Zr2Ti2N3 (space group C2/m); r2SCAN meta-GGA; bare intraband plasma frequency ħω_p: 3.70 eV; smallest principal Drude plasma energy ħω_p: 3.31 eV; lowest plasmon energy: 15.14 eV; fraction of incident sunlight absorbed by an opaque specimen: 43 %; visible transmittance T_vis at a film thickness of 10 nm: 23 %; width of the hyperbolic region: 0.00 eV
Ca2Rh2B (space group C2/c, #15); r2SCAN meta-GGA; bare intraband plasma frequency ħω_p: 3.09 eV; smallest principal Drude plasma energy ħω_p: 2.43 eV; lowest plasmon energy: 11.08 eV; fraction of incident sunlight absorbed by an opaque specimen: 48 %; visible transmittance T_vis at a film thickness of 10 nm: 31 %; width of the hyperbolic region: 0.00 eV
Sr3MgIn2 (space group P4/mmm); r2SCAN meta-GGA; bare intraband plasma frequency ħω_p: 4.65 eV; smallest principal Drude plasma energy ħω_p: 4.39 eV; lowest plasmon energy: 9.80 eV; LSPR quality factor −ε′/ε″ (λ = 633 nm): 0.67; fraction of incident sunlight absorbed by an opaque specimen: 34 %; visible transmittance T_vis at a film thickness of 10 nm: 39 %
Ag3Au12Sn (space group P4/mmm); r2SCAN meta-GGA; bare intraband plasma frequency ħω_p: 6.71 eV; smallest principal Drude plasma energy ħω_p: 6.44 eV; LSPR quality factor −ε′/ε″ (λ = 633 nm): 2.3; fraction of incident sunlight absorbed by an opaque specimen: 21 %; visible transmittance T_vis at a film thickness of 10 nm: 44 %; width of the hyperbolic region: 0.00 eV
AgZn3 (space group P-6m2); r2SCAN meta-GGA; bare intraband plasma frequency ħω_p: 8.24 eV; smallest principal Drude plasma energy ħω_p: 8.18 eV; lowest plasmon energy: 10.38 eV; LSPR quality factor −ε′/ε″ (λ = 633 nm): 0.62; fraction of incident sunlight absorbed by an opaque specimen: 22 %; visible transmittance T_vis at a film thickness of 10 nm: 15 %
LaPd6Pt6 (space group Immm, #71); r2SCAN meta-GGA; bare intraband plasma frequency ħω_p: 3.72 eV; smallest principal Drude plasma energy ħω_p: 3.36 eV; lowest plasmon energy: 23.16 eV; LSPR quality factor −ε′/ε″ (λ = 633 nm): 0.47; fraction of incident sunlight absorbed by an opaque specimen: 31 %; visible transmittance T_vis at a film thickness of 10 nm: 23 %
V2W2Mo3 (space group C2/m, #12); r2SCAN meta-GGA; bare intraband plasma frequency ħω_p: 6.68 eV; smallest principal Drude plasma energy ħω_p: 6.43 eV; lowest plasmon energy: 10.98 eV; LSPR quality factor −ε′/ε″ (λ = 633 nm): 0.07; fraction of incident sunlight absorbed by an opaque specimen: 35 %; visible transmittance T_vis at a film thickness of 10 nm: 16 %
La3Si4 (space group Immm, #71); r2SCAN meta-GGA; bare intraband plasma frequency ħω_p: 3.23 eV; smallest principal Drude plasma energy ħω_p: 2.51 eV; lowest plasmon energy: 13.62 eV; fraction of incident sunlight absorbed by an opaque specimen: 48 %; visible transmittance T_vis at a film thickness of 10 nm: 32 %; width of the hyperbolic region: 0.00 eV